Computed values

According to r2SCAN with HSE06 band edges, the point defect N_O in Sr3InRhO6 (space group R-3c) has a transition level above valence band (0/-1) of 1.76 eV and a transition level below conduction band (0/-1) of 1.56 eV.

At the HSE06 level, the point defect F_O in Tm3B5O12 (space group Pmna) (Wyckoff site 4h, x = 0, y = 0.24, z = 0.93) (remark: 4f levels left out) shows a transition level above valence band (+1/-1) of 5.88 eV and a transition level below conduction band (+1/-1) of 1.29 eV.

According to HSE06, the point defect O_i in Zn3BeO4 (space group Pmn21) has a transition level above valence band (+1/0) of 0.60 eV, a transition level below conduction band (+1/0) of 2.88 eV, a transition level above valence band (0/-2) of 3.22 eV and a transition level below conduction band (0/-2) of 0.26 eV.

According to DD-RSH-CAM, the point defect Ni_Cu in Cu2InAlTe4 (space group I-42m) has a transition level above valence band (+1/0) of 0.98 eV and a transition level below conduction band (+1/0) of 0.49 eV.